Simulation summary

KBaTa2O6 in Fm-3m by PET-OMat-S (machine-learned potential) (remark: without LO-TO splitting) -> highest phonon wavenumber at q = 0 (without LO–TO splitting) 794 cm-1
Ba<sub>3</sub>F<sub>2</sub>N<sub>5</sub>Ta<sub>2</sub> in No. 139 by r2SCAN -> calculated band gap with SOC 0.00 eV
MnGe13Si17P in Pm by r2SCAN -> occupation n_3p per Si atom 2.7, DOS-weighted average of E − E<sub>VBM</sub> over occupied Si 3p states -3.80 eV, occupation n_3p per P atom 3.9, DOS-weighted average of E − E<sub>VBM</sub> over occupied P 3p states -3.41 eV
K<sub>2</sub>N<sub>3</sub>O<sub>6</sub>Zr<sub>6</sub> in No. 162, (0001) facet by r2SCAN -> surface energy γ 0.37 J/m²
Er<sub>5</sub>P<sub>4</sub>S in No. 87 by r2SCAN (remark: 100% if the elements aren't told apart) -> surface area fraction of the dominant form on the equilibrium crystal shape 67 %
AlN in Fm-3m by r2SCAN -> modulus of rigidity 240 GPa, elastic modulus 558 GPa [expt.: AlN (P63mc): shear modulus 130 GPa, Young's modulus 340 GPa (ceramic, 98% AlN)]
amorphous Al<sub>0.53</sub>Ti<sub>0.47</sub>O<sub>1.735</sub> by r2SCAN+rVV10 (remark: a learned potential made the glass; this method failed its lab check; its conductivities tend to be low) -> thermal conductivity at 300 K from Allen-Feldman theory 1.31 W m⁻¹ K⁻¹, heat diffusivity at 300 K 0.515 mm²/s
BiGaTeO6 in P312 by r2SCAN -> elastic tensor component C<sub>11</sub> 279 GPa, elastic tensor component C<sub>12</sub> 130 GPa, elastic tensor component C<sub>13</sub> 98.5 GPa, elastic tensor component C<sub>33</sub> 186 GPa, elastic tensor component C<sub>44</sub> 74.6 GPa, elastic tensor component C<sub>15</sub> 27.7 GPa
Bi<sub>2</sub>Hf<sub>4</sub>Mn in No. 140 by r2SCAN -> ⟨V<sub>Bader</sub>⟩(Hf) 17.4 Å^3, ⟨V<sub>Bader</sub>⟩(Mn) 18.4 Å^3, ⟨V<sub>Bader</sub>⟩(Bi) 36.5 Å^3
ordered Rb<sub>0.75</sub>Li<sub>0.25</sub>Br in No. 59 by r2SCAN+rVV10 -> modulus of rigidity 7 GPa, elastic modulus 19 GPa
CuGaIrTi in No. 216 by MS0 -> N(E) within ~0.2 eV of E<sub>F</sub> 0.711 states/eV per atom, average Fermi velocity 3.364 10⁵ m/s
interface of β-Ga1.75In0.25O3 with β-Al0.5In0.25Ga1.25O3, coherently strained to (010)-oriented β-Ga1.75In0.25O3 by a dielectric-dependent hybrid + SOC -> barrier height for electrons going from β-Ga1.75In0.25O3 to β-Al0.5In0.25Ga1.25O3 0.427 eV, calculated band gap of β-Ga1.75In0.25O3 4.75 eV, calculated band gap of β-Al<sub>0.5</sub>In<sub>0.25</sub>Ga<sub>1.25</sub>O<sub>3</sub> 5.07 eV
As<sub>2</sub>CsO<sub>8</sub>Ta in No. 12 by r2SCAN -> electron effective mass m<sub>e</sub>* along the b direction 0.63 mₑ, m<sub>e</sub>* along a 0.91 mₑ
Lu<sub>8</sub>Te in No. 189 by r2SCAN -> bare Drude plasma energy 2.71 eV, lowest unscreened intraband plasma energy over electric-field directions 1.72 eV, lowest plasmon energy 14.11 eV, percentage of solar radiation absorbed by an opaque slab 49 %, luminous transmittance of a 10 nm thick film 24 %, spectral width of the hyperbolic regime 0.00 eV
Pd2PtBi6 in P-31m by r2SCAN+rVV10 (remark: metallic, and in good metals electrons carry most of the heat) -> B/G 3.29, longitudinal sound velocity 3.17 km s⁻¹, shear sound velocity 1.48 km s⁻¹, average sound velocity 1.66 km s⁻¹, T<sub>Debye</sub> 166 K, glass limit of κ<sub>lat</sub> 0.38 W m⁻¹ K⁻¹
Au<sub>5</sub>Cs<sub>7</sub>H<sub>2</sub> in No. 71 by r2SCAN -> V<sub>zz</sub>(H) 1.24 ×10²¹ V/m², η of the EFG at H 0.05, H NQCC (absolute value) 0.086 MHz, highest NQR transition frequency for H 0.066 MHz
Ag<sub>2</sub>BiF<sub>5</sub> in No. 62 by r2SCAN -> effective mass of electrons 1.80 mₑ
Ti2VCu in P4/mmm by r2SCAN -> V/N 15.1 Å3/atom
GePRh<sub>2</sub> in No. 26 by r2SCAN -> unscreened plasma frequency 3.67 eV, RMS Fermi velocity 6.96 ×10⁵ m/s, resistivity–mean free path product (ρλ) 25.7 ×10⁻¹⁶ Ω m², lowest plasma frequency ω<sub>p</sub> 2.79 eV, ω<sub>p</sub>,max 4.84 eV, figure of merit ρλ along the optimal transport axis 14.8 ×10⁻¹⁶ Ω m²
FO<sub>17</sub>Pr<sub>5</sub>Se<sub>3</sub>Si<sub>2</sub> in No. 2, Cl-on-O substitution, Wyckoff site 2i, x = 0.36, y = 0.67, z = 0.09 by r2SCAN with HSE06 band edges -> no. of unpaired e⁻ (charge +1) 0.00, no. of unpaired e⁻ (charge 0) 1, no. of unpaired e⁻ (charge -1) 0.00
chalcopyrite magnesium silicon arsenide, neutral vacant Si site, Si-rich by r2SCAN (remark: ends as As on Si's site beside a vacancy of As) -> total magnetic moment change ΔM 0.0 Bohr magnetons
PbSn2Po2Te in I4/mmm, (211) surface by r2SCAN+rVV10 -> surface energy γ 0.40 J/m²
Cl<sub>5</sub>FeKLi in No. 15 by r2SCAN+U+rVV10 -> hole effective mass at 6° from [101] 5.0 mₑ, hole effective mass at 4° from [10−1] 28 mₑ, b-axis hole mass m<sub>h</sub>,b 42 mₑ
Cr<sub>2</sub>GaNaO<sub>8</sub> in No. 12, ε<sub>biax</sub> = +2.4% in the (100) plane by HSE06 -> longest Ga bond length in the first coordination shell 1.995 Å, strain perpendicular to the (100) plane -1.497 %